According to r2SCAN+U, K2Co2O5 (potassium cobalt oxide) (space group Aea2) has a conventional cell volume (36 atoms) of 668.9 Å³.
According to hybrid DFT (HSE06), MgGeSe3 (space group R-3) has a volume of the unit cell (hexagonal axes) of 670.1 Å³ and a number of atoms in the cell of 30.
At the DFT (LDA) level, Na2InH5 (sodium indium hydride) (space group P4/mmm) shows a volume of the unit cell of 109.8 Å³, a number of atoms in the cell of 8 and a volume per atom of 13.72 Å³.
At the DFT (r2SCAN) level, the W-Mo-Al compound WMo2Al8 (space group C2/m) shows a volume of the conventional unit cell of 327.8 Å³ and a number of atoms in the cell of 22.